Simulation summary

GdFClI (space group R3m, no. 160)
functional: r2SCAN+D3(BJ)
remark: without LO-TO splitting
top optical phonon: 337 cm-1